Computed values

According to DFT-r2SCAN, Au2Ag3K (Cmmm) has a total magnetic moment of 0.00 μB per formula unit.

At the rev-vdW-DF2 level, CoHfSi (F-43m) (remark: another spin order may be lower) shows a total magnetic moment of 0.85 μB per formula unit.

At the DFT-r2SCAN level, SnIn7O12 (Pa-3) shows a total magnetic moment of 0.00 μB per formula unit.

According to DFT-r2SCAN, Cs2WSe4 (Fd-3m) has a total magnetic moment of 0.00 μB per formula unit.